{"formula": "NbTa2N5", "sg": "No. 63", "xc": "r²SCAN", "cell volume V [Å³]": 409.6, "number of formula units Z": 4}
{"formula": "Cr10WRe", "sg": "No. 2", "xc": "r²SCAN+rVV10", "cell volume V (12 atoms) [Å³]": 143.9}
{"formula": "Zn2MoZr3", "sg": "No. 65", "xc": "AM05", "cell volume V [Å³]": 215.1, "number of formula units Z": 2}
{"formula": "cubic PbCsCl3", "sg": "No. 221", "xc": "vdW-DF2", "cell volume V [Å³]": 194.7, "number of formula units Z": 1}